RaSr3Ti4O12 (I4mm) by r2SCANh => magnetic moment 0.00 μB per formula unit